Computed values

Crystal  Symmetry  Method  Result
cubic palladium nickel selenide (PdNi<sub>5</sub>Se<sub>8</sub>)  F-43m  GGA-PBEsol  energy of formation -0.34 eV per atom
tetragonal Fe-Co compound Fe<sub>7</sub>Co  I4/mmm  EAM (force field)  bulk modulus 175 GPa